{"formula": "YAG (Y3Al5O12)", "sg": "Ia-3d", "xc": "r2SCAN, averaged at 300 K, over all directions", "mean hole effective mass mh* [m_0]": 3.50}
{"formula": "Mn3Ge2", "sg": "R-3m", "xc": "DFT-r2SCAN", "cell volume per atom [A^3/atom]": 15}
{"formula": "Pm-3m YbIn(100) on P-4m2 AlInAs2(001) [zincblende (100)]", "xc": "r2SCAN+rVV10", "remark": "this method failed a lab check: work of separation", "interfacial work of separation [J/m2]": 1.93}
{"formula": "AsC2Nb4Sb", "sg": "P-6m2", "xc": "DFT-r2SCAN", "imaginary part of the interband dielectric function at 0.5 eV": 63, "imaginary part of the interband dielectric function at 0.75 eV": 33, "imaginary part of the interband dielectric function at 1 eV": 28, "imaginary part of the interband dielectric function at 1.25 eV": 39, "imaginary part of the interband dielectric function at 1.5 eV": 35, "imaginary part of the interband dielectric function at 2 eV": 20}